Formula	Space group	Theory	Remark	Formation energy referenced to the Ama2 phases of CsRbAuP and CsRbAuAs [meV/atom]
Cs2Rb2Au2AsP	#6	AM05	doubtful: it includes the strain energy of another functional's geometry	-0.272